Calculated properties

At the HSE06 level, Ca2PtRhSi2 in P-4m2 (1 + 1 superlattice) (remark: doubtful: it includes the strain energy of another functional's geometry) shows a formation energy of -0.90 eV atom⁻¹.